First-principles data

Ba4Fe2S4I5 (#87)
functional: r2SCAN+rVV10 and HSE06
static dielectric constant: 10

CsScH2P2O8 (#14), ε_[100] = +1.5%, uniaxial
functional: DFT (PBEsol)
static dielectric constant: 9

LaSF (#194)
functional: r2SCAN meta-GGA
static dielectric constant: 20

RbMg3CdP3 (Pmm2)
functional: DFT (PBEsol)
static dielectric constant: 16

huntite-type TmAl3(BO3)4
functional: r2SCAN meta-GGA
static dielectric constant: 10

ScGeTaO6 (#102)
functional: r2SCAN meta-GGA
static dielectric constant: 24

Mg2SnSiN4 (#82), ε_biax = -4.5% in the (001) plane, all other strains zero
functional: r2SCAN meta-GGA
static dielectric constant: 8

Y3AlO6 (R3), at 12 GPa
functional: DFT (PBEsol)
static dielectric constant: 16

Ba2AgSb (#225)
functional: r2SCAN and r2SCAN+rVV10
static dielectric constant: 34

SrCaZnBi2 (#36)
functional: r2SCAN and r2SCAN+rVV10
static dielectric constant: 21

NaCaAs (F-43m)
functional: r2SCAN meta-GGA
static dielectric constant: 9

NaAuPbTe2 (P2/c)
functional: r2SCAN meta-GGA
static dielectric constant: 20